DFT results

ScTe2 (Pnma), temperature: 300 by Boltzmann equation in r2SCAN+U+rVV10 -> average κ_L at room temperature (r2SCAN+U+vdW) 2.1 W/(m K), lowest directional κ_L at room temperature (r2SCAN+U, phonon BTE) 1.39 W/(m K), κ_lat anisotropy ratio (max/min) at room temperature from BTE calculations using r2SCAN with a Hubbard U correction 2.45, average phonon linewidth-to-frequency ratio at room temperature from the Boltzmann transport equation with r2SCAN+U 1.75 %, relative contribution of phonon coherences to the lattice thermal conductivity at room temperature (BTE, r2SCAN+U) 5.55 %